Simulation summary

| formula | space group | theory | result |
|---|---|---|---|
| hexacyanocobaltic acid (CoC6N6H3) | P-31m | r²SCAN | volume of the conventional unit cell (Z = 1) 198.9 Å³ |
| anatase TiO2 | I41/amd | r²SCAN | volume of the conventional unit cell 136.8 Å³; number of atoms in the cell 12 |